Computed values

* orthorhombic PtGe2 [#58]: r²SCAN ρλ along the worst axis 19.8 ×10⁻¹⁶ Ω m²
* CePrN2 [R-3m]: r²SCAN ρλ along the worst axis 40.0 ×10⁻¹⁶ Ω m²
* NdRe4Si2 [Pnnm]: r²SCAN ρλ along the worst axis 89.0 ×10⁻¹⁶ Ω m²
* BaNi2SnSb [P4/nmm]: r²SCAN ρλ along the worst axis 26.6 ×10⁻¹⁶ Ω m²
* Tl5Cd2Cl12 [C2/m]: r²SCAN+rVV10 ρλ along the worst axis 554 ×10⁻¹⁶ Ω m², transport spin polarisation -92 %
* tetragonal Ca2PtZn [#123]: r²SCAN ρλ along the worst axis 13.9 ×10⁻¹⁶ Ω m²
* Pt5HgP [P4/mmm]: r²SCAN ρλ along the worst axis 17.0 ×10⁻¹⁶ Ω m²
* hexagonal LuTc2 [#194]: r²SCAN ρλ along the worst axis 11.8 ×10⁻¹⁶ Ω m²
* orthorhombic Sc6Ni2Ru [#71]: r²SCAN ρλ along the worst axis 39.7 ×10⁻¹⁶ Ω m², transport spin polarisation -7 %
* Pd3Cd [I4/mmm]: r²SCAN ρλ along the worst axis 16.5 ×10⁻¹⁶ Ω m²
* tetragonal ScPd9In2 [#123]: r²SCAN ρλ along the worst axis 16.9 ×10⁻¹⁶ Ω m²
* tetragonal Sc3Ir2Pd [#123]: r²SCAN ρλ along the worst axis 26.5 ×10⁻¹⁶ Ω m²